Calculated properties

* NpCsF₄ [Pnma], 237Np Mössbauer parameters: r2SCAN isomer shift (IS) at the Np site relative to NpAl₂ 37 mm/s
* NpCdI₆ [P3̄1m], 237Np Mössbauer parameters: r2SCAN+rVV10 isomer shift (IS) at the Np site relative to NpAl₂ 2 mm/s
* NpBr₆Cl [C2/m], 237Np Mössbauer parameters: r2SCAN+rVV10 isomer shift (IS) at the Np site relative to NpAl₂ -17 mm/s
* NpP₂O₆F₂ [C2/m], 237Np Mössbauer parameters: r2SCAN+rVV10 isomer shift (IS) at the Np site relative to NpAl₂ -8 mm/s
* NpAg₃Rb₄Br₁₂ [Im3̄m], 237Np Mössbauer parameters: r2SCAN isomer shift (IS) at the Np site relative to NpAl₂ 0.00 mm/s
* NpFrBr₆ [R3̄m], 237Np Mössbauer parameters: r2SCAN isomer shift (IS) at the Np site relative to NpAl₂ -18 mm/s